Computed values

Within rev-vdW-DF2, Mg3ZnSi4N8 (R-3m) (remark: doubtful: it includes the strain energy of another functional's geometry) is found to have an alloy formation enthalpy from the R-3m parent compounds ZnSiN<sub>2</sub> and MgSiN<sub>2</sub> of -4.145 meV per atom.